HSE06 predicts that PuCo2CsCl8 (R32, #155) has a calculated least direct gap of 3.36 eV.
HSE06 gives RhInF6 (R-3, #148) a lowest optical phonon at the zone centre (negative if imaginary) of 124.8 cm⁻¹.
r2SCAN + SOC gives p-type conduction in HoNaRb2F6 (I4/m, #87) (remark: The holes are so heavy that they may hop rather than move in bands, which the calculation assumes) a highest power factor over relaxation time (300 K) of 21 ×10¹⁰ W/(m K² s), a highest power factor over relaxation time (600 K) of 20 ×10¹⁰ W/(m K² s) and a highest power factor over relaxation time (900 K) of 18 ×10¹⁰ W/(m K² s).
r²SCAN gives Sc3As2 (Pnma, #62) a mean Bader basin volume (Sc) of 13.5 Å³ and a mean Bader basin volume (As) of 31.1 Å³.
r²SCAN gives Ir4ZrSr2Ge3 (P-4m2, #115) a calculated band gap with spin-orbit coupling of 0.00 eV.
r²SCAN predicts that Co6ZrGe4Si2 (P-6m2, #187) (+1% biaxial strain in the (0001) plane) has a strain normal to the (0001) plane of -0.510 %.
r2SCAN+rVV10 predicts that the (122) surface of Cd4TeSe3 (Pmm2) has a surface energy of 0.44 J/m2.
r²SCAN gives Li2CrUSe4 (P2/m) a volume of 21.6 Å³/atom.
r²SCAN predicts that AlY4Ge3 (Pmm2, #25) has a plasma frequency of 3.35 eV, a rms Fermi velocity of 4.31 ×10⁵ m/s, a resistivity times mean free path of 19.5 ×10⁻¹⁶ Ω m², a lowest plasma frequency of 1.72 eV, a highest plasma frequency of 4.97 eV and a resistivity times mean free path along best axis of 8.80 ×10⁻¹⁶ Ω m².
HSE06 predicts that Ru_Nb in a-Nb28.57O71.43 (mean over sites) (remark: this method failed its lab check; a learned potential made the glass) has a transition level above valence band (-2/-3) of 3.71 eV, a transition level below conduction band (-2/-3) of 0.61 eV, a transition level above valence band (0/-2) of 2.88 eV and a transition level below conduction band (0/-2) of 1.44 eV.
r2SCAN+rVV10 gives Co2PdBi (P3) a density of 10.66 g/cm³, an energy above competing phases of 130 meV/atom, a cohesive energy of 4.27 eV/atom and a states at Fermi level of 0.61 per eV per atom.
PBEsol predicts that the (010) face of Mo3GeSi5 (Imm2, #44) (9.6 Å film) has a work function of 4.77 eV.
r2SCAN + SOC predicts that conduction-band electrons in Be2La2GeO7 (P-421m, #113) has a Seebeck coefficient at 900 K (doping 1e+18 per cm³) of -610 μV/K, a Seebeck coefficient at 900 K (doping 1e+19 per cm³) of -413 μV/K, a Seebeck coefficient at 900 K (doping 1e+20 per cm³) of -226 μV/K and a Seebeck coefficient at 900 K (doping 1e+21 per cm³) of -84 μV/K.
AM05 predicts that Au2ZrSr (P4/mmm, #123) (remark: without LO-TO splitting) has a highest zone-center phonon of 156 cm-1.
HSE06 gives the (100) face of SnBe2SiP4 (I-4, #82) (5.2 Å film) a surface ionization energy of 5.16 eV.
a dielectric-dependent hybrid + SOC gives the junction between PbHfO3 and Ba0.5Pb0.5Sn0.5Ti0.5O3, (001) orientation, at the in-plane lattice constant of Ba0.5Pb0.5Sn0.5Ti0.5O3 a hole barrier from the first layer into the second of 0.583 eV, a calculated first layer's gap of 3.416 eV and a calculated second layer's gap of 4.089 eV.
r²SCAN predicts that Pd4MnSb (C2/m, #12) has a largest spin moment within a sphere of 4.18 μB.
r2SCAN+rVV10 gives Th5PSe4 (I4/mmm, #139) a resistivity times mean free path along worst axis of 14.2 ×10⁻¹⁶ Ω m².
r²SCAN predicts that Mo3WNb3 (Fmm2, #42) (-2.25% uniaxial strain along [010]) has a volume of 16.5 Å³/atom.
r²SCAN predicts that La8Co3Au2 (C2/m) has a plasma frequency of 1.94 eV, a rms Fermi velocity of 2.13 ×10⁵ m/s, a resistivity times mean free path of 31.1 ×10⁻¹⁶ Ω m², a lowest plasma frequency of 1.82 eV, a highest plasma frequency of 2.12 eV and a resistivity times mean free path along best axis of 26.5 ×10⁻¹⁶ Ω m².
r2SCAN with HSE06 band edges gives Co_Ag in Ag2O3 (Fdd2, #43) (in equilibrium with the phases into which the crystal would decompose) (remark: further charges may be stable) a formation energy with Fermi level at valence band top (charge 0) of 1.02 eV.
r²SCAN gives GaPdSm (Pnma, #62) a field gradient Vzz (Pd) of 11.8 ×10²¹ V/m², a field gradient's asymmetry (Pd) of 0.18, a quadrupole coupling size (Pd) of 188 MHz, a highest NQR line (Pd) of 56.0 MHz, a field gradient Vzz (Ga) of 5.84 ×10²¹ V/m² and a field gradient's asymmetry (Ga) of 0.25.
r2SCAN+rVV10 predicts that Na2NpSnSe4 (P2/m) has a sizes of spin moments (with spin-orbit coupling, Np) of 2.96 μB.
r2SCAN+rVV10 shifted to the HSE06 gap predicts that La2Pb4O7 (P-1, #2) has a refractive index at long wavelengths of 2.26, an electronic permittivity of 5.10, a refractive index at 589 nm of 2.38, a birefringence at long wavelengths of 0.058, a birefringence at 589 nm of 0.090 and a Abbe number of 13.
r²SCAN gives PuAg3Li2O6 (C2/m, #12) a site moments (Pu) of 1.22 μB.
r2SCAN+rVV10 predicts that C20H20N10NiO2S4 (P-1) has a mean Bader charge (Ni) of 0.58 e, a mean Bader charge (C) of 0.47 e, a mean Bader charge (O) of -1.24 e, a mean Bader charge (N) of -1.32 e, a mean Bader charge (H) of 0.32 e and a mean Bader charge (S) of -0.17 e.
r2SCAN+rVV10 gives Ba2S (P42/mnm, #136) a calculated band gap of 0.00 eV.
r²SCAN predicts that Sn3PdNi2Sc3 (P-62m, #189) has a shear modulus of 55.5 GPa, a Young's modulus of 143 GPa, a Poisson ratio of 0.29, a density of 7.20 g/cm³, a hydrostatic bulk modulus of 112 GPa and a universal anisotropy index of 0.98.
r²SCAN predicts that InCo5Ti4 (P4/mmm, #123) has a calculated band gap of 0.00 eV.
r²SCAN gives In3Pt2Ca3 (P-62m, #189) a reflectance (450 nm) of 53 %, a reflectance (550 nm) of 57 %, a reflectance (633 nm) of 62 % and a reflectance (650 nm) of 64 %.
r2SCAN+rVV10 predicts that Ba4As (Cm, #8) has an electrons outside the atoms per formula unit of 0.12.
r2SCAN+rVV10 gives P6/mmm NdGa2(10-11) on Cm ScAl3N4(010) [wurtzite (11-20)] a shortest distance across of 1.94 Å and an interface dipole of 0.912 eV.